crystal  symmetry  functional  result
Y3CoZn2  P4/mmm  r2SCAN meta-GGA  cell volume 129.8 Å³; number of atoms in the cell 6; volume per atom 21.64 Å³
Li3SiB2C2  P3m1  r2SCAN meta-GGA  volume of the unit cell (8 atoms) 73.84 Å³; volume per atom 9.230 Å³